When K3CdBr5 [I4/mcm, tetragonal] is calculated with r²SCAN+rVV10 shifted to the HSE06 gap, the onset of direct absorption at 1 per μm is 4.24 eV, the calculated onset above band gap is 0.28 eV, the onset of direct absorption at 10 per μm is 4.94 eV, the direct absorption at 589 nm is 0.00 per μm and the efficiency of an ideal solar cell 0.5 μm thick by direct absorption is 0.0 %. We ran r2SCAN meta-GGA on SrAgTeF [P4/nmm, tetragonal] and found that its strongest Raman line is 72 cm-1, its strongest Raman line percent of area is 31, its strongest Raman line efficiency is 450 ×10⁻⁹ per cm per sr, its total Raman efficiency is 1500 ×10⁻⁹ per cm per sr and its mean electronic permittivity is 5.67.